Task: estimate the r2SCAN + spin-orbit coupling result for Li2Si [R-3m] (remark: The undoped crystal's own electrons and holes change the coefficient by 10 μV/K or more up to 10²¹ per cm³ at 300 K, up to 10²¹ at 600 K and up to 10²¹ at 900 K, and the second set's often at heavier doping and lower temperature too. Those values, of which some even have their sign reversed, hang on the overlap, and on giving electrons and holes the same relaxation time. r2SCAN can close a real gap. HSE06 gives these bands no gap).
Answer: intrinsic Seebeck coefficient at 300 K with DOS scattering -1 μV/K, intrinsic Seebeck coefficient at 600 K with DOS scattering -1 μV/K and intrinsic Seebeck coefficient at 900 K with DOS scattering -1 μV/K

Task: estimate the r²SCAN result for the (001) surface of Pd5As [C2/m] (ending in half a plane of Pd over Pd).
Answer: out-of-plane displacement of outer palladium atoms (positive away from the slab centre) -0.24 angstrom

Task: estimate the r²SCAN result for Be [P63/mmc] (no spin).
Answer: ΔHf 0.00 eV atom⁻¹

Task: estimate the r²SCAN result for GaMoPt6 [P4/mmm].
Answer: Mo-site Vzz -1.65 ×10²¹ V/m², asymmetry parameter of the electric field gradient at Mo 0.00, magnitude of the Mo quadrupole coupling constant 0.879 MHz, highest Mo NQR frequency 0.264 MHz, Ga-site Vzz 0.21 ×10²¹ V/m² and asymmetry parameter of the electric field gradient at Ga 0.00

Q: What does r2SCAN+U give for La2CuRhO6 [P-1]?
A: The La 5d partial density of states at the Fermi level per eV per La atom is 0.020, the La 4f partial density of states at the Fermi level per eV per La atom is 0.008, the Cu 3d partial density of states at the Fermi level per eV per Cu atom is 0.048, the Rh 4d partial density of states at the Fermi level per eV per Rh atom is 0.71 and the O 2p partial density of states at the Fermi level per eV per O atom is 0.094.

Task: estimate the r²SCAN result for Na3O8P2Y [C2/m].
Answer: volume per atom 12.4 Å³ per atom

Task: estimate the r²SCAN result for NbPRh [Pnma].
Answer: G 90 GPa and E-modulus 241 GPa

Task: estimate the HSE03 result for Pb3SSeTe2Zn [Pm] (ε_[001] = -1.2%, uniaxial).
Answer: calculated band gap 1.06 eV